Computed values

At the r²SCAN+rVV10 level, Bi2SbSe3 (space group P-3m1) shows a sunlight absorbed by an opaque piece of 51 %, a daylight through a 10 nm film of 16 %, a width of hyperbolic range of 0.00 eV and a mean interband ε2 from 800 to 2500 nm of 8.5. According to DFT (r2SCAN), La₂AgIn₃ (space group P3m1) has a sunlight absorbed by an opaque piece of 44 %, a daylight through a 10 nm film of 18 %, a width of hyperbolic range of 0.00 eV and a mean interband ε2 from 800 to 2500 nm of 29. According to r²SCAN+rVV10, antiperovskite Sr3SnO (space group Pm-3m) has a sunlight absorbed by an opaque piece of 65 %, a daylight through a 10 nm film of 43 % and a mean interband ε2 from 800 to 2500 nm of 7.1.